Simulation summary

When Zr₃RhPt₂Al₃ (P-62m, #189) is calculated with DFT-r2SCAN, the intraband plasma frequency is 3.59 eV, the Fermi velocity vF (rms) is 4.28 ×10⁵ m/s, the product of resistivity and mean free path is 17.3 ×10⁻¹⁶ Ω m², the lowest plasma frequency ωp is 1.87 eV, the largest principal value of ωp is 5.63 eV and the resistivity scaling figure of merit ρλ for the best axis is 7.42 ×10⁻¹⁶ Ω m².
When Ni₄Zn (I4/m, #87) is calculated with DFT-r2SCAN, the intraband plasma frequency is 5.56 eV, the Fermi velocity vF (rms) is 4.14 ×10⁵ m/s, the product of resistivity and mean free path is 9.26 ×10⁻¹⁶ Ω m², the lowest plasma frequency ωp is 5.55 eV, the largest principal value of ωp is 5.60 eV and the resistivity scaling figure of merit ρλ for the best axis is 8.22 ×10⁻¹⁶ Ω m².
When Sc₂Pd₄Al₃ (Cmce, #64) is calculated with DFT-r2SCAN, the intraband plasma frequency is 3.23 eV, the Fermi velocity vF (rms) is 3.69 ×10⁵ m/s, the product of resistivity and mean free path is 19.2 ×10⁻¹⁶ Ω m², the lowest plasma frequency ωp is 2.99 eV, the largest principal value of ωp is 3.37 eV and the resistivity scaling figure of merit ρλ for the best axis is 18.0 ×10⁻¹⁶ Ω m².
We ran DFT-r2SCAN on SrCaPd (Pnma, #62) and found that its intraband plasma frequency is 2.42 eV, its Fermi velocity vF (rms) is 3.58 ×10⁵ m/s, its product of resistivity and mean free path is 32.0 ×10⁻¹⁶ Ω m², its lowest plasma frequency ωp is 2.30 eV, its largest principal value of ωp is 2.49 eV and its resistivity scaling figure of merit ρλ for the best axis is 28.3 ×10⁻¹⁶ Ω m².